{"formula": "tetragonal Ga2Pd4Ca", "sg": "P42/mnm", "xc": "DFT (r2SCAN)", "Ca 3d PDOS at EF (states/eV/Ca atom)": 0.29, "Pd 4d PDOS at EF (states/eV/Pd atom)": 0.23, "Ga 4s PDOS at EF (states/eV/Ga atom)": 0.094, "Ga 4p PDOS at EF (states/eV/Ga atom)": 0.44}
{"formula": "tetragonal Au2RhFe", "sg": "P4mm", "xc": "DFT (r2SCAN)", "Fe 3d PDOS at EF (states/eV/Fe atom)": 0.51, "Rh 4d PDOS at EF (states/eV/Rh atom)": 0.53, "Au 5d PDOS at EF (states/eV/Au atom)": 0.11}
{"formula": "monoclinic La3Te2S2", "sg": "C2/m", "xc": "r2SCAN+rVV10", "La 5d PDOS at EF (states/eV/La atom)": 0.75, "La 4f PDOS at EF (states/eV/La atom)": 0.13, "Te 5s PDOS at EF (states/eV/Te atom)": 0.001, "Te 5p PDOS at EF (states/eV/Te atom)": 0.058, "S 3p PDOS at EF (states/eV/S atom)": 0.052}
{"formula": "trigonal Pt2PdYGe2", "sg": "P-3m1", "xc": "DFT (r2SCAN)", "Y 4d PDOS at EF (states/eV/Y atom)": 0.36, "Pd 4d PDOS at EF (states/eV/Pd atom)": 0.36, "Pt 5d PDOS at EF (states/eV/Pt atom)": 0.31, "Ge 4s PDOS at EF (states/eV/Ge atom)": 0.056, "Ge 4p PDOS at EF (states/eV/Ge atom)": 0.29}
{"formula": "RbMnThS3", "sg": "Cmcm", "xc": "r2SCAN+rVV10", "Mn 3d PDOS at EF (states/eV/Mn atom)": 0.55, "Th 6d PDOS at EF (states/eV/Th atom)": 0.29, "Th 5f PDOS at EF (states/eV/Th atom)": 0.20, "S 3p PDOS at EF (states/eV/S atom)": 0.020}
{"formula": "Hf5Mn4Cu", "sg": "P4/mmm", "xc": "DFT (r2SCAN)", "Hf 5d PDOS at EF (states/eV/Hf atom)": 0.71, "Mn 3d PDOS at EF (states/eV/Mn atom)": 0.82, "Cu 3d PDOS at EF (states/eV/Cu atom)": 0.22}
{"formula": "orthorhombic Sn2Pt2Sr3", "sg": "Pbcm", "xc": "DFT (r2SCAN)", "Sr 4d PDOS at EF (states/eV/Sr atom)": 0.26, "Pt 5d PDOS at EF (states/eV/Pt atom)": 0.25, "Sn 5s PDOS at EF (states/eV/Sn atom)": 0.023, "Sn 5p PDOS at EF (states/eV/Sn atom)": 0.49}
{"formula": "orthorhombic RuVZr", "sg": "Imma", "xc": "DFT (r2SCAN)", "Zr 4d PDOS at EF (states/eV/Zr atom)": 0.52, "V 3d PDOS at EF (states/eV/V atom)": 0.95, "Ru 4d PDOS at EF (states/eV/Ru atom)": 0.55}
{"formula": "NiAg2Zn5", "sg": "I4/mmm", "xc": "DFT (r2SCAN)", "Ni 3d PDOS at EF (states/eV/Ni atom)": 0.56, "Ag 4d PDOS at EF (states/eV/Ag atom)": 0.035, "Zn 3d PDOS at EF (states/eV/Zn atom)": 0.006}
{"formula": "Ca2Ni12Cu5", "sg": "R-3m", "xc": "DFT (r2SCAN)", "Ca 3d PDOS at EF (states/eV/Ca atom)": 0.14, "Ni 3d PDOS at EF (states/eV/Ni atom)": 1.51, "Cu 3d PDOS at EF (states/eV/Cu atom)": 0.22}
{"formula": "CrMnFe2", "sg": "P4mm", "xc": "DFT (r2SCAN)", "Cr 3d PDOS at EF (states/eV/Cr atom)": 0.45, "Mn 3d PDOS at EF (states/eV/Mn atom)": 0.30, "Fe 3d PDOS at EF (states/eV/Fe atom)": 0.65}
{"formula": "HfZrSi", "sg": "Ima2", "xc": "DFT (r2SCAN)", "Hf 5d PDOS at EF (states/eV/Hf atom)": 0.50, "Zr 4d PDOS at EF (states/eV/Zr atom)": 0.53, "Si 3p PDOS at EF (states/eV/Si atom)": 0.089}
{"formula": "monoclinic Nb2CrS6", "sg": "C2/m", "xc": "r2SCAN+rVV10", "Cr 3d PDOS at EF (states/eV/Cr atom)": 0.19, "Nb 4d PDOS at EF (states/eV/Nb atom)": 0.79, "S 3p PDOS at EF (states/eV/S atom)": 0.12}
{"formula": "monoclinic Ga4Ca3Si2", "sg": "C2/m", "xc": "DFT (r2SCAN)", "Ca 3d PDOS at EF (states/eV/Ca atom)": 0.35, "Ga 4s PDOS at EF (states/eV/Ga atom)": 0.063, "Ga 4p PDOS at EF (states/eV/Ga atom)": 0.27, "Si 3p PDOS at EF (states/eV/Si atom)": 0.18}
{"formula": "NiPtZn", "sg": "Amm2", "xc": "DFT (r2SCAN)", "Ni 3d PDOS at EF (states/eV/Ni atom)": 0.81, "Pt 5d PDOS at EF (states/eV/Pt atom)": 0.33, "Zn 3d PDOS at EF (states/eV/Zn atom)": 0.011}
{"formula": "RhPd", "sg": "P3m1", "xc": "DFT (r2SCAN)", "Rh 4d PDOS at EF (states/eV/Rh atom)": 1.67, "Pd 4d PDOS at EF (states/eV/Pd atom)": 1.33}
{"formula": "orthorhombic MoScB2", "sg": "Amm2", "xc": "DFT (r2SCAN)", "Sc 3d PDOS at EF (states/eV/Sc atom)": 0.38, "Mo 4d PDOS at EF (states/eV/Mo atom)": 0.82, "B 2p PDOS at EF (states/eV/B atom)": 0.084}
{"formula": "tetragonal CaGe2As2", "sg": "P42mc", "xc": "DFT (r2SCAN)", "Ca 3d PDOS at EF (states/eV/Ca atom)": 0.018, "Ge 4s PDOS at EF (states/eV/Ge atom)": 0.011, "Ge 4p PDOS at EF (states/eV/Ge atom)": 0.010, "As 4s PDOS at EF (states/eV/As atom)": 0.001, "As 4p PDOS at EF (states/eV/As atom)": 0.010}
{"formula": "orthorhombic Ga7Fe5Zr", "sg": "Imm2", "xc": "DFT (r2SCAN)", "Zr 4d PDOS at EF (states/eV/Zr atom)": 0.84, "Fe 3d PDOS at EF (states/eV/Fe atom)": 0.65, "Ga 4s PDOS at EF (states/eV/Ga atom)": 0.034, "Ga 4p PDOS at EF (states/eV/Ga atom)": 0.16}
{"formula": "tetragonal Al11ZnTi4", "sg": "P4mm", "xc": "DFT (r2SCAN)", "Ti 3d PDOS at EF (states/eV/Ti atom)": 0.79, "Zn 3d PDOS at EF (states/eV/Zn atom)": 0.011, "Al 3p PDOS at EF (states/eV/Al atom)": 0.098}
{"formula": "orthorhombic Fe3CeB2", "sg": "Cmmm", "xc": "DFT (r2SCAN)", "Ce 5d PDOS at EF (states/eV/Ce atom)": 0.34, "Ce 4f PDOS at EF (states/eV/Ce atom)": 1.03, "Fe 3d PDOS at EF (states/eV/Fe atom)": 0.59, "B 2p PDOS at EF (states/eV/B atom)": 0.12}
{"formula": "hexagonal In2CoZr6", "sg": "P-62m", "xc": "DFT (r2SCAN)", "Zr 4d PDOS at EF (states/eV/Zr atom)": 0.95, "Co 3d PDOS at EF (states/eV/Co atom)": 0.49, "In 5s PDOS at EF (states/eV/In atom)": 0.026, "In 5p PDOS at EF (states/eV/In atom)": 0.32}
{"formula": "orthorhombic Sc5Sb2As", "sg": "Pnma", "xc": "DFT (r2SCAN)", "Sc 3d PDOS at EF (states/eV/Sc atom)": 1.03, "Sb 5s PDOS at EF (states/eV/Sb atom)": 0.004, "Sb 5p PDOS at EF (states/eV/Sb atom)": 0.063, "As 4s PDOS at EF (states/eV/As atom)": 0.006, "As 4p PDOS at EF (states/eV/As atom)": 0.055}
{"formula": "orthorhombic Pd6Fe2Cr", "sg": "Fmmm", "xc": "DFT (r2SCAN)", "Cr 3d PDOS at EF (states/eV/Cr atom)": 0.69, "Fe 3d PDOS at EF (states/eV/Fe atom)": 0.79, "Pd 4d PDOS at EF (states/eV/Pd atom)": 0.33}